Calculated properties

Co$_{13}$Ir$_3$ [P4/mmm, #123] | SevenNet-l3i5 (machine-learned potential) | volume of the unit cell 185.7 Å³ | number of atoms in the cell 16